BiTeCl (space group P63mc)
functional: r²SCAN+rVV10
average self-force constant of Bi: 98 N/m
average self-force constant of Te: 92 N/m
average self-force constant of Cl: 35 N/m

cubic GeV<sub>4</sub>Se<sub>4</sub>S<sub>4</sub> (space group #216)
functional: r²SCAN
average self-force constant of Ge: 192 N/m
average self-force constant of V: 182 N/m
average self-force constant of Se: 128 N/m
average self-force constant of S: 154 N/m

triclinic Fe(C<sub>4</sub>H<sub>4</sub>N<sub>8</sub>)(SCN)<sub>2</sub>·2H<sub>2</sub>O (space group #2)
functional: r²SCAN+rVV10
average self-force constant of Fe: 451 N/m
average self-force constant of C: 830 N/m
average self-force constant of O: 573 N/m
average self-force constant of N: 662 N/m
average self-force constant of H: 240 N/m
average self-force constant of S: 217 N/m

LaSeF (space group P63/mmc)
functional: r²SCAN
average self-force constant of La: 133 N/m
average self-force constant of Se: 82 N/m
average self-force constant of F: 83 N/m